First-principles data

PBEsol gives Sr8Ir4CoPt3 (R3m) (remark: another spin order may be lower) a magnetic moment of 2.11 μB/formula unit.
r2SCAN gives Li₅Cr₂N₅ (lithium chromium nitride) (P1̄) a magnetic moment of 2.00 μB/formula unit.
r2SCAN gives Mg₂TiAlB₈ (magnesium titanium aluminum boride) (Pmmm) a magnetic moment of 0.00 μB/formula unit.
PBE predicts that intermetallic Mo₄W₂CoIr (Pm) (remark: another spin order may be lower) has a magnetic moment of 1.72 μB/formula unit.